Simulation summary

Calculations on Lu₂Co₂Zn (Cmmm) with DFT-r2SCAN yield a unit cell volume of 182.1 Å³ and a number of formula units Z of 2.

Calculations on YAl₃N₄ (Cmmm) with PET-MAD-S 1.6 (machine-learned potential) yield a unit cell volume of 158.5 Å³, a number of atoms in the cell of 16 and a volume per atom of 9.905 Å³.